Formula & Space group & Method & Δn at 193 nm (HSE06 bands) & HSE06 refractive index at 193 nm \\
\hline
ordered Mg₀.₂₅Zn₀.₇₅O & Cm, no. 8 & HSE06 & 0.024 & 1.84 \\